Simulation summary

When ScRu2GaC [Cmcm] is calculated with r2SCAN meta-GGA, the ΔHf is -0.41 eV per atom.

When CaLaPt2 [#225] is calculated with r2SCAN meta-GGA, the ΔHf is -1.09 eV per atom.

We ran rVV10 on CdSn2As2 [#166] and found that its ΔHf is -0.06 eV per atom.

When ordered CsAgSe0.5Te0.5 [#187] is calculated with r2SCAN meta-GGA, the ΔHf is -0.80 eV per atom.

When V2AuC [R-3m] is calculated with RPA@r²SCAN, the ΔHf is -0.39 eV per atom.

We ran r2SCAN meta-GGA on NdHo3S6 [P21/m] and found that its ΔHf is -2.42 eV per atom.

We ran r2SCAN meta-GGA on Hf3Au2 [#139] and found that its ΔHf is -0.41 eV per atom.

We ran vdW-DF-cx on InGaAlP3 [#9] (remark: doubtful: it includes the strain energy of another functional's geometry) and found that its ΔHf is -0.39 eV per atom.

We ran rMS-RPBEl on MgNbCuNi [#216] and found that its ΔHf is -0.04 eV per atom.

When Hf4GaN2 [#194] is calculated with r2SCAN meta-GGA, the ΔHf is -1.24 eV per atom.

When Rb2Pd(IO3)6 [R-3] is calculated with r2SCAN meta-GGA, the ΔHf is -0.57 eV per atom.

When CaRuRhAs2 [#119] is calculated with DFT (PBEsol), the ΔHf is -0.73 eV per atom.

We ran DFT-LDA on Zr4TiZn [#123] (remark: doubtful: it includes the strain energy of another functional's geometry) and found that its ΔHf is -0.03 eV per atom.

We ran r²SCAN+rVV10 on Ca3FeCu2O6 [#12] and found that its ΔHf is -2.17 eV per atom.

When Y2Zn2Se5 [#115] is calculated with r²SCAN+rVV10, the ΔHf is -1.56 eV per atom.

When Rh3Cu2In [#123] is calculated with r2SCAN meta-GGA, the ΔHf is -0.08 eV per atom.

When rock-salt AgF [Fm-3m] is calculated with r²SCAN+rVV10, the ΔHf is -1.14 eV per atom. As measured, it has a formation enthalpy of -204.6 kJ/mol (298 K).

When SrGePN3 [#4] is calculated with r²SCAN+rVV10, the ΔHf is -0.87 eV per atom.

When La3Cu3Sb4 [#220] is calculated with r2SCAN meta-GGA, the ΔHf is -0.95 eV per atom.

We ran HSE06 hybrid DFT on HgO [#160] and found that its ΔHf is -0.12 eV per atom. Experiment gives HgO (red, Pnma) a formation enthalpy of -90.8 kJ/mol (298.15 K).

We ran r2SCAN meta-GGA on Sr3AuSi2 [#62] and found that its ΔHf is -0.54 eV per atom.

We ran r²SCAN+rVV10 on Ba2CuAsP [#59] and found that its ΔHf is -1.00 eV per atom.

When LiMg3Ge8 [#166] is calculated with DFT (PBEsol), the ΔHf is -0.11 eV per atom.

When Lu2MoO6 [#121] is calculated with r2SCAN meta-GGA, the ΔHf is -3.11 eV per atom.